Task: estimate the r²SCAN, Reuss's bound at 300 K result for NaScHfO4 (Pmc21).
Answer: bulk modulus in the Reuss approximation at T = 300 K from the r2SCAN meta-GGA 118.4 GPa